Mn3NiCl8 in C222
functional: r2SCAN+U
net moment: 0.0 μB/atom

Ga3Mg5 in Fmmm
functional: r2SCAN
states at the Fermi level per eV per atom of its element (Ga 4s): 0.075
states at the Fermi level per eV per atom of its element (Ga 4p): 0.48

AlRu3Mo4 in P4/mmm
functional: PBEsol
density: 10.24 g/cm³
mean distance to the nearest neighbour: 2.701 Å
lattice constant a: 2.764 Å
lattice constant c: 15.16 Å
mean distance from the Mo site to its 12 nearest neighbours: 2.736 Å

Ca4LiB3N6 in Im-3m
functional: DD-r2SCANH
theoretical band gap: 4.3 eV